Computed values

Formula, Space group, Case, Functional, HSE06 electron DOS mass [m_0]
monoclinic OsAs4, "P2_1/c, No. 14", carriers: electrons, "HSE06 with spin-orbit coupling where it matters, at 300 K", 0.35
trigonal BeGaNS, "P3m1, No. 156", -, "HSE06 with spin-orbit coupling where it matters, at 300 K", 0.30
tetragonal ZnIn2SnP4, "I-4, No. 82", -, "HSE06 with spin-orbit coupling where it matters, at 300 K", 0.10
orthorhombic Ta2SbO6F, "Imma, No. 74", -, "HSE06 with spin-orbit coupling where it matters, at 300 K", 0.61
hexagonal ZnBe2Te3, "P6_3mc, No. 186", -, "HSE06 with spin-orbit coupling where it matters, at 300 K", 2.69
trigonal LiBiSe2, "P3m1, No. 156", -, "HSE06 with spin-orbit coupling where it matters, at 300 K", 0.50